We ran r2SCAN+SOC on electrons as charge carriers in lautite (CuAsS) (remark: The undoped crystal's own electrons and holes change the coefficient by 10 μV/K or more up to 10¹⁹ per cm³ at 300 K, up to 10²⁰ at 600 K and up to 10²⁰ at 900 K, and the second set's often at heavier doping and lower temperature too. Those values hang on the overlap, and on giving electrons and holes the same relaxation time. r2SCAN can close a real gap. HSE06 gives these bands a gap of 0.57 eV) and found that its maximum power factor divided by relaxation time at 300 K is 14 ×10¹⁰ W/(m K² s), its maximum power factor divided by relaxation time at 600 K is 36 ×10¹⁰ W/(m K² s) and its maximum power factor divided by relaxation time at 900 K is 54 ×10¹⁰ W/(m K² s).
We ran r²SCAN on Ca$_{2}$GaAlO$_{5}$ (Ima2, #46) and found that its atomic volume is 11.5 Å³/atom.
We ran PBEsol on MgTi$_{4}$SnC$_{2}$ (P$\bar{6}$m2, #187) (remark: without LO-TO splitting) and found that its top zone-centre optical mode is 640 1/cm.
We ran r²SCAN on CoSn$_{2}$ (I4/mcm, #140) and found that its average phonon frequency of the Co atoms is 154 1/cm and its average phonon frequency of the Sn atoms is 120 1/cm.
When PrBS$_{3}$ (Pna2$_{1}$, #33) is calculated with r2SCAN shifted to the HSE06 gap, the long-wavelength refractive index is 2.45, the high-frequency dielectric constant ε$_{∞}$ is 5.99, the n at 589 nm is 2.58, the birefringence Δn at long wavelengths is 0.110, the birefringence at 589 nm is 0.129 and the Abbe value is 14.
When C$_{8}$H$_{12}$F$_{6}$N$_{4}$O$_{6}$S$_{2}$Zn (P$\bar{1}$, #2) is calculated with r2SCAN+rVV10, the average Zn Bader charge is 1.47 e, the average C Bader charge is 1.07 e, the average O Bader charge is -1.39 e, the average N Bader charge is -1.37 e, the average H Bader charge is 0.07 e and the average S Bader charge is 3.50 e.
When Pt(100) [Fm$\bar{3}$m] on top of CdSiAs$_{2}$(110) [I$\bar{4}$2d] is calculated with r2SCAN+rVV10 (remark: this method failed a lab check: work of separation), the W$_{sep}$ is 3.46 J m⁻².
When BaSeO$_{4}$ (Pnma, #62) is calculated with r²SCAN, the average Bader volume of Ba is 24.0 Å³, the average Bader volume of Se is 8.1 Å³ and the average Bader volume of O is 15.7 Å³.
When Sr$_{2}$PdMoO$_{6}$ (C2/m, #12) is calculated with r²SCAN, the rigidity modulus is 39.9 GPa, the Young's modulus is 108 GPa, the Poisson ratio (ν) is 0.36, the density ρ is 5.79 g/cm^3, the bulk modulus is 117 GPa and the universal anisotropy is 3.3.
When sillimanite (Al$_{2}$SiO$_{5}$) is calculated with a fit to the RPA's screening (on r2SCAN's bands), the inverse screening length μ is 1.43 Å⁻¹.
When chalcopyrite ZnGeP2 (I-42d) is calculated with r2SCAN0, the computed E$_{g}$^dir is 2.861 eV. Experiment gives it a smallest direct gap of 2.37 eV (chalcopyrite, 300 K, A transition, pseudodirect material).
We ran r2SCAN+rVV10 on InF$_{3}$(01$\bar{1}$2) [R$\bar{3}$c] on top of CuGaS$_{2}$(101) [I$\bar{4}$2d] and found that its W$_{sep}$ is 0.782 J m⁻², its shortest interatomic distance across the interface is 1.90 Å and its interface dipole potential is -1.01 eV.
When Sr$_{3}$OsN$_{3}$ (P6$_{3}$/m, #176) is calculated with r²SCAN, the mean Os spin moment together with the spin it induces in its surroundings is 1.91 μ_B.
When Ag$_{3}$SeO$_{3}$F$_{3}$ (R3, #146) is calculated with r²SCAN, the atomic volume is 14.3 Å³/atom.
When an isolated sheet of MoTe$_{2}$ (P$\bar{6}$m2, #187) (2-layer-thick film) is calculated with r2SCAN+rVV10, the mean nearest-neighbour (NN) spacing is 2.719 Å, the separation of the outermost nuclei along the surface normal is 11.44 Å and the average spacing between neighboring layers is 7.849 Å.
When HfP$_{2}$O$_{6}$F$_{2}$ (P$\bar{3}$m1, #164) is calculated with r2SCAN+D3(BJ)-ATM, the conduction-band effective mass is 0.97 m₀.